First-principles data

Formula & Symmetry & Case & Method & Result \\
\hline
CaH4As2O8 & P-1 & - & r2SCAN & bulk modulus B$_{0}$ 45 GPa \\
trigonal Mg$_{2}$SiO$_{4}$ & P-3m1 & at 600 kelvin & r2SCAN & cubic force at classical thermal amplitudes (% of harmonic) 19; 4ph percentage of the scattering rate of heat-carrying modes 13; coherences' conductivity κ$_{C}$ as a percentage of total lattice thermal conductivity 15 \\
monoclinic LaPt$_{2}$Sn$_{2}$ intermetallic & P2$_{1}$/m & - & r2SCAN & Fermi-level DOS including spin-orbit effects 0.47 per eV per atom \\
monoclinic Cu$_{2}$Zn$_{8}$Al intermetallic & C2/m & - & r2SCAN & plasma energy ħω_p 8.44 eV; root-mean-square Fermi velocity 11.8 ×10⁵ m/s; ρ$_{0λ}$ product 8.65 ×10⁻¹⁶ Ω m²; minimum plasma frequency 6.51 eV; highest plasma frequency ω$_{p}$ in any direction 9.33 eV; resistivity scaling figure of merit ρλ for the best axis 7.09 ×10⁻¹⁶ Ω m² \\